formula  space group  theory  heat capacity at constant pressure at 300 K [J/(mol K)]  specific heat at 300 K [J/(g K)]  electrons part of heat capacity [J/(mol K)]  expt.
Nb3B4  Immm  DFT (r2SCAN)  124.6  0.387  1.4  -
IrSr₄O₆  R3̄c  DFT (r2SCAN)  242  0.379  2  -
famatinite-type Cu₃SbSe₄  -  DFT (r2SCAN)  196.0  0.311  1.6  heat capacity 201 J/(mol K) (298 K)
AlFe₂B₂ MAB phase  -  DFT (r2SCAN)  91.5  0.571  0.5  -
hcp Zr  -  DFT (r2SCAN)  24.8  0.272  0.6  heat capacity 25.2 J/(mol K) (α, 300 K)
Cr2AlC MAX phase  P63/mmc  DFT (r2SCAN)  80.0  0.560  1.2  heat capacity 84 J/(mol K) (ceramic, 298 K)
aurostibite (AuSb₂)  -  DFT (r2SCAN)  75.0  0.170  0.9  heat capacity 79.5 J/(mol K) (298 K)
ZrS  P4/nmm  DFT (r2SCAN)  47.6  0.386  0.8  -
Sc₂AsTe  P6₃/mmc  DFT (r2SCAN)  96.8  0.332  1.6  -
VTi₃C₄  Cmmm  DFT (r2SCAN)  141.6  0.584  1.6  -
WC-type MoP  -  DFT (r2SCAN)  43.0  0.339  0.6  -
CrB-type ScSi  -  DFT (r2SCAN)  45.2  0.618  0.6  -